{"formula": "tetragonal Zr5Te4(100)/tetragonal MnIr(110)", "xc": "r2SCAN+rVV10", "ideal work of separation (W_sep) [J m⁻²]": 2.26, "minimum interfacial distance [Å]": 2.54, "work function difference (Zr5Te4 minus MnIr) [eV]": -1.39}
{"formula": "Im-3m Na(100) on C2/m Lu2Si2O7(110)", "xc": "r2SCAN+rVV10", "remark": "this method failed a lab check: work of separation", "ideal work of separation (W_sep) [J m⁻²]": 0.493}
{"formula": "orthorhombic dicobalt silicide (001)/CsCl-type PrHg(111)", "xc": "r2SCAN+rVV10", "ideal work of separation (W_sep) [J m⁻²]": 2.64, "minimum interfacial distance [Å]": 2.54, "work function difference (Co2Si minus PrHg) [eV]": 1.08}
{"formula": "bismuth(0001) on ZrO2-terminated barium zirconate (001) (cubic perovskite structure)", "xc": "r2SCAN+rVV10", "remark": "this method failed a lab check: a work of adhesion's change between two substrates", "separation work [J m⁻²]": 0.40, "min(W_sep, 2γ_metal) [J m⁻²]": 0.40, "contact angle θ [°]": 73}
{"formula": "hexagonal chromium aluminum carbide (0001)/trigonal BaMg2P2(0001)", "xc": "r2SCAN+rVV10", "remark": "this method failed a lab check: work of separation", "ideal work of separation (W_sep) [J m⁻²]": 2.39}
{"formula": "cubic cadmium telluride (110)/cation-ordered rock-salt lithium orthoniobate (110)", "xc": "r2SCAN+rVV10", "ideal work of separation (W_sep) [J m⁻²]": 0.544, "minimum interfacial distance [Å]": 2.25, "interfacial dipole shift [eV]": 0.975}
{"formula": "tetragonal iron platinum (100)/orthorhombic GaO2H(100)", "xc": "r2SCAN+rVV10", "remark": "this method failed a lab check: work of separation", "ideal work of separation (W_sep) [J m⁻²]": 0.85}
{"formula": "P63/mmc AgCoO2(0001) on Cmcm Ta3N5(110)", "xc": "r2SCAN+rVV10", "ideal work of separation (W_sep) [J m⁻²]": 1.33, "minimum interfacial distance [Å]": 2.05, "interfacial dipole shift [eV]": 0.381}